{"compound": "HfTaNb2C3N", "space_group": "P4/mmm", "method": "isotropic Eliashberg theory in r²SCAN", "superconducting temperature by isotropic Eliashberg theory [K]": 18.4}